Calculations on NiBi (nickel bismuthide) [Fm-3m, cubic] with DFT-r2SCAN yield a cell volume V (Z = 4) of 158.3 Å³. Calculations on Pd9SnPb2 [P-3m1] with PET-OMat-S (machine-learned potential) yield a cell volume V of 205.0 Å³ and a number of atoms in the cell of 12.